crystal & symmetry & theory & remark & formation energy referenced to the P4mm phases of K2Na2SSe and K2Na2OSe [meV per atom] \\
\hline
tetragonal K4Na4SOSe2 & I4mm, No. 107 & Hartree-Fock & doubtful: the cell and its end members may not have kept one structure & -9.350 \\